DFT results

CrTaO4 (chromium tantalate) [C2/m] | HSE | maximum absolute site-projected moment within Cr spheres: 2.40 Bohr magnetons
C20H40CuN6O8 [P-1] | HSE | maximum absolute site-projected moment within Cu spheres: 0.71 Bohr magnetons
potassium chromium fluoride KCrF4 [Cmcm] | HSE | maximum absolute site-projected moment within Cr spheres: 2.40 Bohr magnetons
potassium sodium uranium bromide K2NaUBr8 [P2/m] | HSE | maximum absolute site-projected moment within U spheres: 1.17 Bohr magnetons
Cs2Ni3InF12 [R-3m] | HSE | maximum absolute site-projected moment within Ni spheres: 1.53 Bohr magnetons
Fe2(OH)3Cl (ferrous hydroxychloride) [P21/c] | HSE | maximum absolute site-projected moment within Fe spheres: 3.44 Bohr magnetons
LaMnSbO6 [P312] | HSE | maximum absolute site-projected moment within Mn spheres: 2.65 Bohr magnetons
Na2AgP2O7 [C2/c] | HSE | maximum absolute site-projected moment within Ag spheres: 0.53 Bohr magnetons